| Crystal | Space group | Case | Method | Result |
|---|---|---|---|---|
| C15 ZrMo2 | Fd-3m | - | PET-OMat-S (machine-learned potential) | softest optical mode frequency at q = 0 (negative if unstable) 164.8 1/cm |
| In₂GaN₃ | Immm, no. 71 | - | r²SCAN | softest optical mode frequency at q = 0 (negative if unstable) -144.3 1/cm |
| Sb4S3SeTe2 | - | sheet, +2% uniaxial strain along a shortest lattice vector | GGA-PBEsol | softest optical mode frequency at q = 0 (negative if unstable) 26.62 1/cm |
| CaTa₂O₆ | P3̄1m, no. 162 | - | GGA-PBEsol | softest optical mode frequency at q = 0 (negative if unstable) 14.03 1/cm; relative permittivity ε_r (electronic contribution, averaged over directions) 4.332; orientationally averaged refractive index in the long-wavelength limit 2.081; Δn (n_e − n_o) -0.375 |
| L11 PtCu | R3̄m, no. 166 | +1.5% uniaxial deformation along [0001] | SevenNet-0 (machine-learned potential) | softest optical mode frequency at q = 0 (negative if unstable) 95.26 1/cm |
| Al₃Sb₂As | I4̄m2, no. 119 | - | GGA-PBEsol | softest optical mode frequency at q = 0 (negative if unstable) 58.91 1/cm; lattice thermal conductivity (κ_xx + κ_yy + κ_zz)/3 at room temperature 27.28 W/(m K); κ_L (⊥ c, 300 K) 30.62 W/(m K); Tr(κ_L)/3 at room temperature with zero isotopic mass variance 27.76 W/(m K) |
| BaAlGa | P-6m2 | - | GGA-PBE | softest optical mode frequency at q = 0 (negative if unstable) 81.53 1/cm |
| AgCuGe₂ | P3̄m1, no. 164 | - | PET-OMat-S (machine-learned potential) | softest optical mode frequency at q = 0 (negative if unstable) 63.83 1/cm |